We ran r2SCAN meta-GGA on MgAl2HfN4 [No. 7] and found that its net moment is 0.00 μB/formula unit.

We ran HSE06 hybrid DFT on CaSnN2 [I-42d] and found that its net moment is 0.00 μB/formula unit.

We ran r2SCAN meta-GGA on RbSc(SO4)2 [No. 147] and found that its net moment is 0.00 μB/formula unit.

We ran PBEsol+SOC on Cu2MnZrS4 [No. 42] and found that its net moment is 0.00 μB/formula unit.

We ran r2SCAN+rVV10 on K3P11 [R32] and found that its net moment is 0.00 μB/formula unit.

When Fe3Sn2F13 [No. 5] is calculated with GGA-PBE, the net moment is 0.00 μB/formula unit.

When AgMnAlTe3 [No. 1] is calculated with r2SCAN meta-GGA, the net moment is 0.00 μB/formula unit.

When FeCoIr [No. 107] is calculated with r2SCAN meta-GGA, the net moment is 5.9 μB/formula unit.

When Sr2SeI2 [Pnma] is calculated with r2SCAN+rVV10, the net moment is 0.00 μB/formula unit.

When CePt [No. 63] is calculated with DFT-LDA, the net moment is 0.40 μB/formula unit.

When KRb3Ni2O4 [Amm2] is calculated with GGA-PBE (remark: another spin order may be lower), the net moment is 4.0 μB/formula unit.

When Au7CdAl2 [No. 139] is calculated with r2SCAN meta-GGA, the net moment is 0.00 μB/formula unit.

When Li4Fe4N5 [No. 119] is calculated with r2SCAN meta-GGA, the net moment is 0.00 μB/formula unit.

When SrZnB2O5 [C2] is calculated with r2SCAN meta-GGA, the net moment is 0.00 μB/formula unit.

When Sr2UCu2S5 [No. 12] is calculated with PBEsol+U, the net moment is 2.0 μB/formula unit.

When La23HgAl72 [No. 187] is calculated with GGA-PBEsol, the net moment is 0.00 μB/formula unit.

When L12 Pt3Fe [Pm-3m] is calculated with GGA-PBEsol (remark: not the ground state), the net moment is 4.28 μB/formula unit.

We ran r2SCAN+rVV10 on Na3In3Sn5 [No. 215] and found that its net moment is 0.00 μB/formula unit.

We ran HSE03 on Rh3CoCu6Al2 [No. 8] (remark: another spin order may be lower) and found that its net moment is 2.81 μB/formula unit.

We ran r2SCAN meta-GGA on K5AuO2I2 [No. 55] and found that its net moment is 0.00 μB/formula unit.

We ran r2SCAN meta-GGA on Be5O2N2 [No. 194] and found that its net moment is 0.00 μB/formula unit.

We ran GGA-PBEsol on TiVO4 [No. 109] and found that its net moment is 1.00 μB/formula unit.

When BaIr(PO4)2 [No. 12] is calculated with r2SCAN+rVV10 (remark: the magnetic order is undecided), the net moment is 0.00 μB/formula unit.

We ran r2SCAN meta-GGA on Ti2TaAl [No. 123] and found that its net moment is 0.00 μB/formula unit.